Calculated properties

melt-quenched amorphous SiSe (atomic ratio Si:Se = 23:77) / r²SCAN with HSE06's shift (remark: a learned potential made the glass) / refractive index at 1550 nm 2.257
melt-quenched amorphous SnSiTe (atomic ratio Sn:Si:Te = 14:19:67) / r²SCAN with HSE06's shift (remark: a learned potential made the glass) / refractive index at 1550 nm 3.849
amorphous In14Ga8Te73Se5 / r²SCAN with HSE06's shift (remark: a learned potential made the glass) / refractive index at 1550 nm 4.194
amorphous As27Se73 / r²SCAN with HSE06's shift (remark: a learned potential made the glass) / refractive index at 1550 nm 2.790
amorphous Ge30As5Se65 / r²SCAN with HSE06's shift (remark: a learned potential made the glass) / refractive index at 1550 nm 2.529
amorphous In14Se86 / r²SCAN with HSE06's shift (remark: a learned potential made the glass) / refractive index at 1550 nm 2.784
melt-quenched amorphous GaGeSe (atomic ratio Ga:Ge:Se = 28:31:41) / r²SCAN with HSE06's shift (remark: a learned potential made the glass) / refractive index at 1550 nm 3.538
melt-quenched amorphous GeTeSe2 / r²SCAN with HSE06's shift (remark: a learned potential made the glass) / refractive index at 1550 nm 2.944
melt-quenched amorphous AsSbS (atomic ratio As:Sb:S = 29:35:36) / r²SCAN with HSE06's shift (remark: a learned potential made the glass) / refractive index at 1550 nm 3.581
amorphous Ge13S49Se27Te11 / r²SCAN with HSE06's shift (remark: a learned potential made the glass) / refractive index at 1550 nm 2.467
melt-quenched amorphous GeSbTe (atomic ratio Ge:Sb:Te = 7:27:66) / r²SCAN with HSE06's shift (remark: a learned potential made the glass) / refractive index at 1550 nm 4.938
melt-quenched amorphous GeTeSe (atomic ratio Ge:Te:Se = 7:31:62) / r²SCAN with HSE06's shift (remark: a learned potential made the glass) / refractive index at 1550 nm 3.392